{"formula": "rhombohedral indium(III) fluoride", "sg": "R-3c", "case": "point defect V_F", "xc": "DFT-HSE06", "ε(+/−) − Ev [eV]": 5.45, "Ec − ε(+/−) [eV]": 1.01}